| Compound | Space group | Functional | Result |
|---|---|---|---|
| C15 NaAu2 | - | r2SCAN meta-GGA | conventional cell volume 483.1 Å³; number of atoms in the cell 24 |
| HgTe5 (mercury telluride) | No. 53 | PET-OMAD-S (machine-learned potential) | conventional cell volume 371.7 Å³; number of atoms in the cell 12; volume per atom 30.97 Å³ |
| Tl2PaNp2Se6 (thallium protactinium neptunium selenide) | No. 12 | r2SCAN+rVV10 | conventional cell volume (22 atoms) 709.9 Å³ |
| Sc2MoO6 (scandium molybdenum oxide) | No. 150 | PBE0 | conventional cell volume 312.1 Å³; number of formula units Z 3 |
| CsCl-type RuSi | Pm-3m | DFT-LDA | conventional cell volume 24.22 Å³; number of formula units Z 1 |
| Ba2AuO3 (barium gold oxide) | No. 12 | r2SCAN meta-GGA | conventional cell volume (Z = 4) 450.2 Å³; volume per atom 18.76 Å³ |
| InNbO4 (indium niobium oxide) | No. 13 | DFT-LDA | conventional cell volume 142.2 Å³; number of formula units Z 2 |
| MgS | R3m | DFT-LDA | conventional cell volume (hexagonal axes) 672.1 Å³; number of formula units Z 15; volume per atom 22.40 Å³ |